DFT results

With DFT-PBE, we obtain for Mn2Au (No. 139) a formation energy of -0.04 eV/atom.
With DFT-r2SCAN, we obtain for TlMgAlF6 (No. 216) a formation energy of -3.38 eV/atom.
Calculations on RbKGe2I6 (No. 4) with DFT-r2SCAN yield a formation energy of -0.88 eV/atom.
With DFT-r2SCAN, we obtain for BaPtZn2 (Cmcm) a formation energy of -0.60 eV/atom.
With DFT-r2SCAN, we obtain for ZrRuB (No. 189) a formation energy of -0.76 eV/atom.
Calculations on Ba3Cr2O8 (No. 166) with DFT-r2SCAN yield a formation energy of -2.73 eV/atom.
Calculations on Ca7Bi2O10 (P2) (no spin) with DFT-r2SCAN yield a formation energy of -2.65 eV/atom.
With DFT-r2SCAN, we obtain for LiThF5 (P212121) a formation energy of -4.04 eV/atom.